Calculated properties

sulfuryl azide fluoride (N3SO2F) (space group Cc) by r2SCAN+rVV10 -> conventional cell volume (Z = 4) 380.8 Å³
In2Ga3Al3N8 (space group Pm) by DFT (PBEsol) -> conventional cell volume 191.8 Å³, number of formula units Z 1
Ag2SnS2Te (space group Cmc21) by DFT (PBEsol) -> conventional cell volume 628.9 Å³, number of formula units Z 4
SnSi3 (space group C2/m) by DFT-LDA -> conventional cell volume 359.8 Å³, number of formula units Z 4